Calculated properties

Within PBEsol+DMFT, CoGe (space group P6/mmm) is found to have a largest long-lived d-shell local moment in the paramagnetic state of 0.110 Bohr magnetons, a largest instantaneous d-shell moment m_inst of 1.371 Bohr magnetons and an effective mass enhancement of 1.276.
Within MS2, Li5PO (space group #123) is found to have a computed smallest valence-to-conduction band gap at the same k-point of 1.599 eV.
indium(I) bromide (InBr) (space group #63) (-1.5% isotropic strain within the (010) plane) was studied in DFT-PBEsol (remark: without LO-TO splitting), where its ω_max(Γ) equals 99 cm⁻¹.
Within DFT-HSE06, Cd3Zn4Se7 (space group #160) (-2% isotropic strain within the (0001) plane) is found to have an average volume per atom of 24.9 Å^3/atom.
Within r2SCAN with HSE06 band edges, a lithium-on-magnesium antisite (Li_Mg) in Li2Mg2(SO4)3 (space group #60) (at the chemical potential limit most favorable to the defect) (remark: further charges may be stable) is found to have a defect formation energy at the valence band maximum (q = 0) of 0.92 eV and a defect formation energy at the valence band maximum (q = -1) of 3.03 eV.
Within r2SCAN with HSE06 band edges, substitutional selenium on the sulfur site (Se_S) in RuPS (space group #14) (at the chemical potential limit most favorable to the defect) is found to have a defect formation energy at the valence band maximum (q = 0) of 0.63 eV, a defect formation energy at the valence band maximum (q = -1) of 2.16 eV and a defect formation energy at the valence band maximum (q = -2) of 3.62 eV.
TlTiV4S8 (space group C2/m) was studied in DFT-r2SCAN, where its enthalpy of formation equals -1.25 eV atom⁻¹.
Within DFT-r2SCAN, KReF6 (space group #166) is found to have a volume magnetization μ_0M of 0.19 T.
Within DFT-r2SCAN, YB (space group R-3m) is found to have a superconducting gap variation across the Fermi surface (r2SCAN, SOC-corrected where applicable) of 86 %, a defect-free London length λ_L calculated with r2SCAN, including the spin-orbit correction if any of 61 nm, a clean-limit coherence length (r2SCAN, with any SOC correction) of 69 nm, a λ × mean-squared phonon energy from r2SCAN (SOC correction included, if any) of 554 meV² and an electron-phonon-coupling-weighted log-average phonon energy of 19.9 meV.
C on P's site in Sr2ZnBiP (space group P21/m) was studied in DFT-HSE06, where its acceptor ionization energy (0/−) equals 0.13 eV and its transition level ε(0/−) measured down from the CBM equals 0.70 eV.
Within DFT-HSE06, Mg3Ga2P4 (space group #15) (pressurized to 6 GPa) is found to have an a-axis length of 11.83 angstrom, a b of 8.435 angstrom, a lattice parameter c of 6.611 angstrom, a calculated density of 3.385 g cm⁻³, an average nearest-neighbor distance ⟨d_NN⟩ of 2.395 angstrom and an average of the 4 shortest interatomic distances from the Ga site of 2.340 angstrom.
Within r2SCAN+rVV10, FrAgCl3 (space group #221) is found to have an enthalpy of formation of -1.38 eV atom⁻¹.